{"compound": "B3 BeS", "method": "DFT (LDA)", "remark": "doubtful: it includes the strain energy of another functional's geometry", "total energy per atom referenced to the wurtzite (B4) structure [meV atom⁻¹]": -6.37}